Simulation summary

formula & symmetry & method & shear modulus μ [GPa] & modulus of elasticity [GPa] & negative ratio of transverse to axial strain & density [g/cm^3] & bulk modulus [GPa] & universal anisotropic index \\
\hline
PdIrF6 & P-31c & r2SCAN & 22.6 & 59.0 & 0.31 & 6.63 & 50.9 & 0.95 \\